DFT results

intermetallic SrCa$_2$Au (P4mm); r2SCAN; conventional cell volume 140.2 Å³; number of formula units Z 1; volume per atom 35.05 Å³
B$_2$NAs (P3m1); GFN1-xTB (tight binding); conventional cell volume (4 atoms) 39.05 Å³; volume per atom 9.762 Å³